According to r²SCAN, Zr8O3N2 (C2/m) has a cell volume V (26 atoms) of 386.1 Å³ and a volume per atom of 14.85 Å³.

According to PBEsol, MgCdZn4Te6 (P3m1) has a cell volume V (12 atoms) of 358.3 Å³.

According to r²SCAN, Cu2CaGeTe4 (I-4) has a cell volume V (Z = 2) of 492.4 Å³.

According to r²SCAN, Cs2Tc3FeAs4 (P4/nmm) has a cell volume V (Z = 2) of 479.2 Å³.

According to PBEsol, chromium nitride (I4/mmm) has a cell volume V (4 atoms) of 33.76 Å³.

At the MEAM (force field) level, FeCoNi3 (R3m) shows a cell volume V (hexagonal axes) of 167.6 Å³ and a number of atoms in the cell of 15.

According to PBEsol, Y2PdGe2 (P4/mbm) has a cell volume V (10 atoms) of 199.6 Å³.

According to r²SCAN, Ba2Cu3O5 (P-62m) has a cell volume V of 330.6 Å³ and a number of atoms in the cell of 20.